First-principles data

crystal & space group & functional & result \\
\hline
hexagonal YGa$_2$ & P6/mmm & PET-MAD-S 1.6 (machine-learned potential) & volume of the unit cell 62.06 Å³; number of atoms in the cell 3 \\
orthorhombic TaOs & Pmma & r2SCAN meta-GGA & volume of the unit cell (Z = 6) 191.9 Å³ \\
Hf2SeBr2 & P63/mmc & r2SCAN+D4 & volume of the unit cell (Z = 2) 225.6 Å³ \\
monoclinic HfTaPtS$_6$ & Cm & r2SCAN+D3(BJ) & volume of the unit cell 365.0 Å³; number of atoms in the cell 18 \\
triclinic cupric chromate & P$\bar{1}$ & r2SCAN+U+rVV10 & volume of the unit cell 450.4 Å³; number of formula units Z 6; volume per atom 12.51 Å³ \\
InFeO2 & Fddd & PBE+U & volume of the unit cell 816.0 Å³; number of atoms in the cell 64; volume per atom 12.75 Å³ \\
orthorhombic LaMgPtAl & Amm2 & r2SCAN meta-GGA & volume of the unit cell (16 atoms) 351.4 Å³; volume per atom 21.96 Å³ \\
cubic Ir$_2$Sb & Fm$\bar{3}$m & GGA-PBEsol & volume of the unit cell (12 atoms) 216.5 Å³; volume per atom 18.04 Å³ \\